Simulation summary

Formula & Space group & Case & Method & Remark & Result \\
\hline
monoclinic KPO3 & P21/c & Ca_K, Wyckoff 4e, x = 0.23, y = 0.08, z = 0.88 & r²SCAN with HSE06 band edges & - & charge-state transition level (−/+) referenced to the VBM 5.32 eV; charge-state transition level (−/+) under the CBM 1.72 eV \\
rutile SnO2 & - & F_O–V_Sn pair & r²SCAN & F_O–v_Sn can rearrange into a lower defect & charge-state transition level (3−/2−) referenced to the VBM 1.32 eV \\
rock-salt CaSe & Fm-3m & As on Se's site & DD-RSH-CAM & - & charge-state transition level (+/3+) referenced to the VBM 0.31 eV; charge-state transition level (+/3+) under the CBM 3.30 eV; charge-state transition level (0/+) referenced to the VBM 0.71 eV; charge-state transition level (0/+) under the CBM 2.90 eV; charge-state transition level (−/0) referenced to the VBM 1.49 eV; charge-state transition level (−/0) under the CBM 2.12 eV \\
tetragonal YVO4 & I41/amd & O_i & HSE & - & charge-state transition level (+/2+) referenced to the VBM 0.36 eV; charge-state transition level (+/2+) under the CBM 4.21 eV; charge-state transition level (0/+) referenced to the VBM 1.08 eV; charge-state transition level (2−/0) referenced to the VBM 3.48 eV; charge-state transition level (2−/0) under the CBM 1.09 eV \\
tetragonal SrTiN2 & P4/nmm & Nb_Ti & HSE & further charges may be stable & charge-state transition level (0/+) referenced to the VBM 1.96 eV; charge-state transition level (0/+) under the CBM 0.00 eV \\
SrSnTeO6 & P312 & Li on Sr's site & HSE & further charges may be stable & charge-state transition level (0/+) referenced to the VBM 0.65 eV; charge-state transition level (0/+) under the CBM 3.95 eV; charge-state transition level (−/0) referenced to the VBM 0.93 eV; charge-state transition level (−/0) under the CBM 3.66 eV \\
zinc-blende GaAs & F-43m & As on Ga's site next to B on Ga's site & HSE & - & charge-state transition level (+/2+) referenced to the VBM 0.39 eV; charge-state transition level (+/2+) under the CBM 0.96 eV; charge-state transition level (0/+) referenced to the VBM 0.77 eV; charge-state transition level (0/+) under the CBM 0.58 eV \\
MgZnSeS & R3m & Al on Mg's site & r²SCAN with HSE06 band edges & - & charge-state transition level (0/+) referenced to the VBM 2.98 eV; charge-state transition level (0/+) under the CBM 0.04 eV \\
monoclinic Ag2SO3 & P21/c & F_O, Wyckoff 4e, x = 0.35, y = 0.22, z = 0.78 & r²SCAN with HSE06 band edges & - & charge-state transition level (0/+) referenced to the VBM 1.62 eV; charge-state transition level (0/+) under the CBM 1.89 eV; charge-state transition level (−/0) referenced to the VBM 1.99 eV; charge-state transition level (−/0) under the CBM 1.52 eV \\
orthorhombic GaVO4 & Cmcm & Mg_Ga & DD-RSH-CAM & further charges may be stable & charge-state transition level (−/0) referenced to the VBM 1.68 eV; charge-state transition level (−/0) under the CBM 4.64 eV \\
Y2(CN2)3 & C2/m & Mg on Y's site & DD-RSH-CAM & further charges may be stable & charge-state transition level (−/0) referenced to the VBM 1.31 eV; charge-state transition level (−/0) under the CBM 3.23 eV \\
monoclinic NdEr3S6 & P21/m & Zr_Er, Wyckoff 2e, x = 0.68, y = 0.25, z = 0.0 & r²SCAN with HSE06 band edges & further charges may be stable; 4f levels left out & charge-state transition level (0/+) referenced to the VBM 1.76 eV; charge-state transition level (0/+) under the CBM 0.04 eV \\
SrMg2As2 & P-3m1 & interstitial As & HSE & further charges may be stable & charge-state transition level (2+/3+) referenced to the VBM 0.27 eV; charge-state transition level (2+/3+) under the CBM 1.68 eV; charge-state transition level (+/2+) referenced to the VBM 0.39 eV; charge-state transition level (+/2+) under the CBM 1.56 eV; charge-state transition level (0/+) referenced to the VBM 1.03 eV; charge-state transition level (0/+) under the CBM 0.92 eV \\
high-temperature clinoenstatite (MgSiO3) & C2/c & O vacancy, site 8f at 0.12 0.25 0.16 & DD-RSH-CAM & further charges may be stable & charge-state transition level (0/2+) referenced to the VBM 5.36 eV; charge-state transition level (0/2+) under the CBM 3.72 eV \\
Bi4Ge3O12 & I-43d & interstitial Ge & DD-RSH-CAM & - & charge-state transition level (3−/2−) referenced to the VBM 4.94 eV; charge-state transition level (3−/2−) under the CBM 1.14 eV; charge-state transition level (4−/3−) referenced to the VBM 5.53 eV; charge-state transition level (4−/3−) under the CBM 0.56 eV \\
orthorhombic La2S3 & Pnma & P_S, multiplicity 4, Wyckoff letter c, fractional position 0.15, 0.25, 0.78 & DD-RSH-CAM & - & charge-state transition level (+/3+) referenced to the VBM 0.75 eV; charge-state transition level (+/3+) under the CBM 1.16 eV \\
tetragonal MgCdTe2 & P-4m2 & F_Te & r²SCAN+rVV10 with HSE06 band edges & - & charge-state transition level (−/+) referenced to the VBM 1.50 eV; charge-state transition level (−/+) under the CBM 0.86 eV \\
α-quartz SiO2 & - & Ga_Si–Hf_Si pair & PBE0 & Ga_Si–Hf_Si(+1) has rearranged away from the named sites; Ga_Si–Hf_Si(0) has rearranged away from the named sites; the host may rearrange around Ga_Si–Hf_Si(+1) & charge-state transition level (0/+) referenced to the VBM 0.58 eV \\
c-BN & - & Si_B–V_B pair & PBE0 & - & charge-state transition level (0/+) referenced to the VBM 1.51 eV; charge-state transition level (−/0) referenced to the VBM 2.48 eV; charge-state transition level (2−/−) referenced to the VBM 3.40 eV \\
rhombohedral ScSb3Te6 & R-3m & H_i & HSE & - & charge-state transition level (−/+) referenced to the VBM 0.74 eV; charge-state transition level (−/+) under the CBM 0.28 eV \\
tetragonal Cu3PSe4 & I-42m & Zn_Cu, Wyckoff position 4d (0, 0.5, 0.25) & DD-RSH-CAM & further charges may be stable & charge-state transition level (0/+) referenced to the VBM 1.02 eV; charge-state transition level (0/+) under the CBM 0.03 eV \\
monoclinic ZrO2 & - & W_Zr & HSE & - & charge-state transition level (+/2+) referenced to the VBM 2.92 eV; charge-state transition level (+/2+) under the CBM 2.29 eV; charge-state transition level (0/+) referenced to the VBM 3.50 eV; charge-state transition level (0/+) under the CBM 1.71 eV; charge-state transition level (−/0) referenced to the VBM 4.79 eV; charge-state transition level (−/0) under the CBM 0.42 eV \\
cubic MgO & Fm-3m & Co_i & r²SCAN with HSE06 band edges & further charges may be stable & charge-state transition level (−/0) referenced to the VBM 6.26 eV; charge-state transition level (−/0) under the CBM 0.28 eV \\
monoclinic Ag2P3 & C2/m & Se_P, 8j, frac. coords. 0.17 0.38 0.68 & r²SCAN with HSE06 band edges & - & charge-state transition level (0/+) referenced to the VBM 0.81 eV; charge-state transition level (0/+) under the CBM 0.21 eV; charge-state transition level (−/0) referenced to the VBM 0.98 eV; charge-state transition level (−/0) under the CBM 0.04 eV \\